First-principles data

## Nd2Te3 (space group Pnma)
PBEsol results
unit-cell volume: 626.0 Å³
number of atoms in the cell: 20

## In2Cs2As2O (space group C2/m, No. 12)
LDA results
unit-cell volume: 388.6 Å³
number of formula units Z: 2